Simulation summary

We ran r²SCAN+SOC on CB electrons in ZnIn2GeN4 (#121) (remark: The undoped crystal's own electrons and holes change the coefficient by 10 μV/K or more up to 10¹⁸ per cm³ at 900 K, and the second set's often at heavier doping and lower temperature too. Those values hang on the gap, and on giving electrons and holes the same relaxation time. r2SCAN usually makes a gap too narrow. HSE06 gives these bands a gap of 1.54 eV) and found that its thermoelectric power (TEP) at 600 K with doping of 1e+18 per cubic centimetre is -292 uV/K and its thermoelectric power (TEP) at 600 K with doping of 1e+19 per cubic centimetre is -126 uV/K.
When holes in C2H6BiN9OS (P-1) is calculated with r²SCAN+SOC, the thermoelectric power (TEP) at 600 K with doping of 1e+18 per cubic centimetre is 708 uV/K, the thermoelectric power (TEP) at 600 K with doping of 1e+19 per cubic centimetre is 510 uV/K, the thermoelectric power (TEP) at 600 K with doping of 1e+20 per cubic centimetre is 311 uV/K and the thermoelectric power (TEP) at 600 K with doping of 1e+21 per cubic centimetre is 111 uV/K.
When CB electrons in AgBi3S5 (#12) is calculated with HSE06+SOC, the thermoelectric power (TEP) at 600 K with doping of 1e+18 per cubic centimetre is -507 uV/K, the thermoelectric power (TEP) at 600 K with doping of 1e+19 per cubic centimetre is -320 uV/K, the thermoelectric power (TEP) at 600 K with doping of 1e+20 per cubic centimetre is -135 uV/K and the thermoelectric power (TEP) at 600 K with doping of 1e+21 per cubic centimetre is -26 uV/K.
We ran HSE06+SOC on CB electrons in Tl4GeS4 (#9) and found that its thermoelectric power (TEP) at 600 K with doping of 1e+18 per cubic centimetre is -667 uV/K, its thermoelectric power (TEP) at 600 K with doping of 1e+19 per cubic centimetre is -470 uV/K, its thermoelectric power (TEP) at 600 K with doping of 1e+20 per cubic centimetre is -277 uV/K and its thermoelectric power (TEP) at 600 K with doping of 1e+21 per cubic centimetre is -103 uV/K.
We ran HSE06+SOC on CB electrons in tetragonal CsAuCl3 perovskite and found that its thermoelectric power (TEP) at 600 K with doping of 1e+18 per cubic centimetre is -592 uV/K, its thermoelectric power (TEP) at 600 K with doping of 1e+19 per cubic centimetre is -394 uV/K, its thermoelectric power (TEP) at 600 K with doping of 1e+20 per cubic centimetre is -198 uV/K and its thermoelectric power (TEP) at 600 K with doping of 1e+21 per cubic centimetre is -41 uV/K.
We ran r²SCAN+SOC on mobile holes (h⁺) in ordered BaZr0.75Ti0.25O3 (#123) and found that its thermoelectric power (TEP) at 600 K with doping of 1e+18 per cubic centimetre is 809 uV/K, its thermoelectric power (TEP) at 600 K with doping of 1e+19 per cubic centimetre is 610 uV/K, its thermoelectric power (TEP) at 600 K with doping of 1e+20 per cubic centimetre is 412 uV/K and its thermoelectric power (TEP) at 600 K with doping of 1e+21 per cubic centimetre is 216 uV/K.
We ran HSE06+SOC on CB electrons in YNb3S6 (#193) and found that its thermoelectric power (TEP) at 600 K with doping of 1e+18 per cubic centimetre is -581 uV/K, its thermoelectric power (TEP) at 600 K with doping of 1e+19 per cubic centimetre is -383 uV/K and its thermoelectric power (TEP) at 600 K with doping of 1e+20 per cubic centimetre is -194 uV/K.
When CB electrons in BiInS2 (#166) is calculated with HSE06+SOC, the thermoelectric power (TEP) at 600 K with doping of 1e+18 per cubic centimetre is -3 uV/K, the thermoelectric power (TEP) at 600 K with doping of 1e+19 per cubic centimetre is -3 uV/K, the thermoelectric power (TEP) at 600 K with doping of 1e+20 per cubic centimetre is -3 uV/K and the thermoelectric power (TEP) at 600 K with doping of 1e+21 per cubic centimetre is -3 uV/K.
We ran r²SCAN+SOC on holes in SiPN3 (P21) and found that its thermoelectric power (TEP) at 600 K with doping of 1e+18 per cubic centimetre is 758 uV/K, its thermoelectric power (TEP) at 600 K with doping of 1e+19 per cubic centimetre is 560 uV/K, its thermoelectric power (TEP) at 600 K with doping of 1e+20 per cubic centimetre is 363 uV/K and its thermoelectric power (TEP) at 600 K with doping of 1e+21 per cubic centimetre is 175 uV/K.